DFT results

r²SCAN with HSE06 band edges run on La2SiO5 in C2/c, N on O's site, site 8f at 0.12 0.22 0.31 finished: zero-phonon energy for electron capture at a centre of charge 0 = 4.07 eV, Franck–Condon shift for electron capture at charge 0 = 1.18 eV, mean energy of the phonons coupled to electron capture by a center of charge 0 = 61 meV, S (Huang–Rhys, lower bound) for e⁻ capture at q = 0 = 19.4, classical CC-diagram barrier to nonradiative electron trapping by a defect of charge 0 = 1.77 eV, peak emission energy E_em for electron capture at charge 0 (if radiative) = 2.89 eV
hybrid DFT (HSE06) run on ferroelectric LiTaO3 in R3c, W on Li's site finished: E_ZPL (hole capture, initial charge +4) = 3.01 eV, lattice relaxation energy for hole capture by the +4 charge state = 1.24 eV, ⟨ħω⟩ (h⁺ capture, initial q = +4) = 76 meV, lower bound to the Huang-Rhys S factor for hole capture at a centre in charge state +4 = 16.2, classical hole capture barrier (q = +4) = 0.63 eV, emission peak energy for radiative hole capture in charge state +4 = 1.77 eV